First-principles data

- Cd(HF)(AsF6)2 [P21/c], In on Cd's site, in the growth that favours it most: r²SCAN with HSE06 band edges defect formation energy at mid-gap -0.35 eV
- monoclinic AlAgTeSe [Cc, no. 9]: r²SCAN+rVV10 and r²SCAN (remark: signs depend on the cell's orientation) piezoelectric modulus e11 -0.02 C/m², piezoelectric modulus e12 0.07 C/m², piezoelectric modulus e13 0.07 C/m², piezoelectric modulus e15 -0.21 C/m², piezoelectric modulus e24 0.21 C/m², piezoelectric modulus e26 0.02 C/m²
- rhombohedral Ru3IrZr2 [R-3m, no. 166], +1.5% biaxial strain in the (0001) plane, other dimensions held: PET-OMAD-S (machine-learned potential) strain energy per atom 11.48 meV per atom, mean in-plane stress σ∥ (positive = tensile) 7.296 GPa
- cubic Y2O3 [Ia-3, no. 206], complex of Al replacing Y and Ge replacing Y: DFT (r2SCAN) (remark: some electrons of Al_Y–Ge_Y(-3) may be the host's own; some electrons of Al_Y–Ge_Y(-5) may be the host's own; Al_Y–Ge_Y(-5) may not be converged) E(3−/5−) - E_VBM 4.83 eV
- tetragonal Ni9MgGe2 [P4/mmm, no. 123]: DFT (r2SCAN) V/N 11.3 Å³/atom
- Sr3InN3 [P63/m]: DFT (r2SCAN) shear modulus G 42.1 GPa, Young's modulus E 105 GPa, Poisson ratio 0.24, D_calc 4.87 g/cm³, bulk modulus of elasticity 67.7 GPa, universal elastic anisotropy (AU) 0.01
- tetragonal Au3Ni [P4/mmm, no. 123]: revTPSS (remark: doubtful) mean Fermi speed 4.404 10⁵ m/s
- delafossite CuYO2 [R-3m, no. 166], Cl replacing O, in the growth that favours it most: r²SCAN with HSE06 band edges (remark: further charges may be stable) energy of formation for net charge +1 with the electron chemical potential at the VBM 0.46 eV, energy of formation for net charge 0 with the electron chemical potential at the VBM 3.13 eV, energy of formation for net charge -1 with the electron chemical potential at the VBM 5.96 eV
- TbBi2O4Br [P4/mmm], O vacancy, in the growth that favours it most: r²SCAN with HSE06 band edges (remark: further charges may be stable) energy of formation for net charge +2 with the electron chemical potential at the VBM -2.84 eV
- cubic CoLiC4O4 [P-43m, no. 215]: DFT (r2SCAN) (remark: without LO-TO splitting) maximum zone-center phonon frequency (no LO-TO splitting) 2052 cm^-1
- monoclinic PtSnSSe3 [Cm, no. 8]: r²SCAN+D3(BJ) V/N 23.0 Å³/atom
- monoclinic AgSbS2 [C2/c, no. 15], Ag-on-Sb antisite defect: r²SCAN with HSE06 band edges (remark: further charges may be stable) E(0/2−) - E_VBM 0.58 eV, E_CBM - E(0/2−) 1.54 eV
- Ba0.5Pb0.5HfO3/Sr0.5Pb0.5Zr0.75Sn0.25O3 on LaScO3(001): a dielectric-dependent hybrid+SOC band offset VBM(first layer) − VBM(second layer) -0.368 eV, computed bandgap of the first layer 3.998 eV, computed bandgap of the second layer 4.206 eV
- Sr2Bi2O2Te3 [C2/m], at 600 K: r²SCAN+rVV10 lattice thermal conductivity (kL) 0.82 W m-1 K-1, κL (isotopically pure) 0.82 W m-1 K-1, phonon thermal conductivity κph in grains of size 100 nm 0.73 W m-1 K-1, phonon thermal diffusivity 0.56 mm²/s, volumetric heat capacity at constant volume 1.46 MJ/(m³ K), heat-capacity-weighted phonon–phonon linewidth in per cent of frequency 4.5
- tetragonal Zn2Pt2Mg [P4/mbm, no. 127]: DFT (r2SCAN) unscreened free-electron (Drude) plasma energy 5.79 eV, minimum unscreened ħω_p over polarizations 5.04 eV, lowest-energy plasmon 14.62 eV, −ε1/ε2 at 633 nm 0.63, solar absorptance of an opaque sample 37 %, VLT (10 nm film) 35 %
- monoclinic Zn4RhNi [C2/m, no. 12]: DFT (r2SCAN) plasma frequency 6.12 eV, Fermi velocity vF (rms) 7.57 ×10⁵ m/s, product of resistivity and mean free path 10.4 ×10⁻¹⁶ Ω m², lowest Drude plasma frequency 4.42 eV, largest principal value of ωp 7.07 eV, figure of merit ρλ along the optimal transport axis 8.37 ×10⁻¹⁶ Ω m²